r2SCAN+U predicts that NaAgFeF6 in P42nm, no. 102 has a main component V_zz of the EFG tensor at Fe of -3.47 ×10²¹ V/m² and an EFG asymmetry (Fe) of 0.69.

r2SCAN+rVV10 gives (NO)(IF5)(NO3) in P-1 a main component V_zz of the EFG tensor at I of -45.4 ×10²¹ V/m², an EFG asymmetry (I) of 0.00, an absolute value of the nuclear quadrupole coupling constant of iodine of 755 MHz and a highest-frequency I NQR line of 227 MHz.

r2SCAN+rVV10 predicts that Ca2RhIn in Cm, no. 8 has a main component V_zz of the EFG tensor at Rh of -7.60 ×10²¹ V/m², an EFG asymmetry (Rh) of 0.03, a main component V_zz of the EFG tensor at In of -15.1 ×10²¹ V/m², an EFG asymmetry (In) of 0.90, an absolute value of the nuclear quadrupole coupling constant of indium of 281 MHz and a highest-frequency In NQR line of 43.6 MHz.

r²SCAN predicts that Y2MgN in P63/mmc, no. 194 has a main component V_zz of the EFG tensor at Y of -0.48 ×10²¹ V/m², an EFG asymmetry (Y) of 0.00, a main component V_zz of the EFG tensor at Mg of -1.25 ×10²¹ V/m², an EFG asymmetry (Mg) of 0.00, an absolute value of the nuclear quadrupole coupling constant of magnesium of 5.99 MHz and a highest-frequency Mg NQR line of 1.80 MHz.

r²SCAN gives SrNi5P3 in Cmcm a main component V_zz of the EFG tensor at Sr of 2.19 ×10²¹ V/m², an EFG asymmetry (Sr) of 0.37, an absolute value of the nuclear quadrupole coupling constant of strontium of 16.2 MHz and a highest-frequency Sr NQR line of 2.66 MHz.

r2SCAN+U predicts that Ca2Mn2Si3O12 in I41/acd, no. 142 has a main component V_zz of the EFG tensor at Ca of -3.13 ×10²¹ V/m², an EFG asymmetry (Ca) of 0.16, an absolute value of the nuclear quadrupole coupling constant of calcium of 3.09 MHz, a highest-frequency Ca NQR line of 0.661 MHz, a main component V_zz of the EFG tensor at Mn of 3.56 ×10²¹ V/m² and an EFG asymmetry (Mn) of 0.41.

r²SCAN gives BaCa2(PO4)2 in R-3, no. 148 a main component V_zz of the EFG tensor at Ba of -16.3 ×10²¹ V/m², an EFG asymmetry (Ba) of 0.00, an absolute value of the nuclear quadrupole coupling constant of barium of 92.7 MHz, a highest-frequency Ba NQR line of 46.4 MHz, a main component V_zz of the EFG tensor at Ca of 1.01 ×10²¹ V/m² and an EFG asymmetry (Ca) of 0.00.

r²SCAN predicts that NaCa2ReO6 in P21/c, no. 14 has a main component V_zz of the EFG tensor at Na of -0.59 ×10²¹ V/m², an EFG asymmetry (Na) of 0.58, an absolute value of the nuclear quadrupole coupling constant of sodium of 1.49 MHz, a highest-frequency Na NQR line of 0.787 MHz, a main component V_zz of the EFG tensor at Ca of -2.69 ×10²¹ V/m² and an EFG asymmetry (Ca) of 0.92.